lutetium indium oxide LuInO3 (space group C2/m) by SevenNet-0 (machine-learned potential) => unit-cell volume (Z = 4) 279.4 Å³
LiLuSn intermetallic (space group P6_3mc) by r2SCAN meta-GGA => unit-cell volume 130.9 Å³, number of atoms in the cell 6
MnCu2SiSe4 (space group I-42m) by DFT-LDA => unit-cell volume (16 atoms) 330.0 Å³
La3GdO (space group Pm-3m) by r2SCAN+rVV10 => unit-cell volume (Z = 1) 138.4 Å³
holmium selenide HoSe2 (space group P4/nmm) by r2SCAN meta-GGA => unit-cell volume (6 atoms) 134.9 Å³
GaTl2Te3O12 (space group R-3m) by r2SCAN meta-GGA => unit-cell volume (hexagonal axes, Z = 3) 771.7 Å³
vanadium boride V3B4 (space group Immm) by r2SCAN meta-GGA => unit-cell volume (14 atoms) 118.2 Å³
Ru2CoSn (space group Fm-3m) by MACE-MPA-0 (machine-learned potential) => unit-cell volume 233.8 Å³, number of atoms in the cell 16
AcHO2 (space group P2_1) by GGA-PBEsol => unit-cell volume (Z = 2) 112.9 Å³, volume per atom 14.11 Å³
TaNiGe (space group P4/nmm) by DFT-LDA => unit-cell volume (Z = 2) 81.95 Å³
Ga4AlBP6 (space group P3m1) by GGA-PBEsol => unit-cell volume (Z = 1) 224.7 Å³, volume per atom 18.72 Å³
cesium iron oxide Cs5FeO4 (space group I-4) by GGA-PBE => unit-cell volume 680.8 Å³, number of formula units Z 2
BiGaSe3O9 (space group P2_12_12_1) by r2SCAN meta-GGA => unit-cell volume 831.6 Å³, number of formula units Z 4
mercury beryllium sulfide HgBeS2 (space group I-42d) by HSE06+D3 => unit-cell volume 293.8 Å³, number of formula units Z 4
zinc-blende carborundum by PET-MAD-S 1.6+D3(BJ) (machine-learned potential) => unit-cell volume (Z = 4) 81.89 Å³, volume per atom 10.24 Å³
BaB2S6 (space group Cmce) by r2SCAN meta-GGA => unit-cell volume 774.4 Å³, number of formula units Z 4
Co4Ti3Al intermetallic (space group Im-3m) by GGA-PBEsol => unit-cell volume 198.0 Å³, number of atoms in the cell 16
gallium bismuth sulfide GaBiS3 (space group P2_1/m) by PBE0 => unit-cell volume 243.6 Å³, number of formula units Z 2
RhPtAs (space group F-43m) by r2SCAN meta-GGA => unit-cell volume 193.4 Å³, number of formula units Z 4, volume per atom 16.12 Å³
cassiterite (tin(IV) oxide) by GGA-PBE => unit-cell volume (Z = 2) 75.93 Å³
SrLaZn3In intermetallic (space group P3m1) by vdW-DF2 => unit-cell volume (6 atoms) 169.8 Å³
sodium tin arsenide Na2SnAs2 (space group P-3m1) by r2SCAN meta-GGA => unit-cell volume (5 atoms) 120.3 Å³
YPt2Au3 (space group P6/mmm) by r2SCAN meta-GGA => unit-cell volume (Z = 1) 115.9 Å³
Pt3Cd3Zn2 (space group Pmm2) by PET-OMAD-S (machine-learned potential) => unit-cell volume (Z = 1) 128.5 Å³